Calculations on RhRuZn2 (Fm-3m) with PBE yield a unit cell volume of 221.1 Å³ and a number of formula units Z of 4.